DFT results

AlInAs2 (112) [zincblende (110)]/CdSnAs2 (110) interface, lattice match 3
functional: r2SCAN+rVV10 with HSE06 band edges
remark: not checked against measurements
VBO (AlInAs2 relative to CdSnAs2): -0.31 eV
CBO (AlInAs2 relative to CdSnAs2): 0.89 eV

hexagonal Ba3Te2O9 (P63/mmc)
functional: r2SCAN
heat of formation: -2.2 eV/atom

rhombohedral LaLi3Te3 (R-3)
functional: HSE06
calculated direct gap E_g^dir: 2.91 eV
calculated energy gap including spin-orbit interaction: 2.31 eV
calculated E_g^dir (with SOC): 2.74 eV

InGa3Sb3As (Pmm2), +1.5% uniaxial strain along [100]
functional: r2SCAN
remark: without LO-TO splitting
highest phonon wavenumber at q = 0 (without LO–TO splitting): 234 1/cm

amorphous-SiO2/mostly crystalline HfO2 interface with an oxide layer of Ho and Nb in a 75:25 ratio
functional: r2SCAN
remark: a learned potential made the glass
ΔVt: -0.393 V
added thickness: 2.717 Å
energy relative to the crystalline oxide, normalised per cation: -0.050 eV

monoclinic SnHgS (P21/m)
functional: r2SCAN+rVV10
heat of formation: -0.3 eV/atom

Pt (Fm-3m), (110) surface, ending in Pt over Pt
functional: r2SCAN
directionally averaged tensile surface stress: 2.0 N/m

cubic AlNi2Ca(331) surface (Fm-3m), spin-restricted
functional: r2SCAN
workfunction: 2.4 eV

Pt2Ge (11-21) on a Ti3Al (0001) substrate
functional: r2SCAN+rVV10
work of separation per unit area: 4.61 J m-2
shortest interatomic distance across the interface: 2.48 Å
contact potential difference Φ(Pt2Ge) − Φ(Ti3Al): 0.92 eV

Cd11Zn4HfTe16 (I-42m)
functional: r2SCAN+rVV10
rigidity modulus: 14 GPa
modulus of elasticity: 39 GPa

MnN2O2 (P21/m)
functional: r2SCAN+rVV10
heat of formation: -1.2 eV/atom

orthorhombic Nb5GaO12 (Cmmm)
functional: r2SCAN
ρ: 5.82 g cm⁻³
energy above the lowest-energy combination of other phases: 35 meV per atom
crystal binding energy relative to isolated atoms: 6.52 eV/atom
total density of states (TDOS) at E_F: 0.15 per eV per atom

Y2NiAs (Amm2)
functional: r2SCAN
remark: metallic, and in good metals electrons carry most of the heat
B/G: 1.69
longitudinal sound velocity v_L: 5.18 km/s
transverse wave speed c_T: 2.98 km/s
Debye-averaged speed of sound: 3.31 km/s
characteristic Debye temperature Θ: 355 K
minimum lattice thermal conductivity κ_min: 0.81 W/m-K

β-brass (ZnCu), Sn in dilute solid solution
functional: r2SCAN
remark: it replaces Zn; with a chemical potential of -0.18 eV for the replaced atom
heat of solution with respect to the pure elemental solute: 0.72 eV

LuBr2I (Cmcm)
functional: HSE06
calculated smallest direct gap: 3.599 eV

P63mc InN(10-10) on P63mc AlN(10-10)
functional: r2SCAN+rVV10
work of separation per unit interface area: 1.92 J m-2
shortest interatomic distance across the interface: 1.55 Å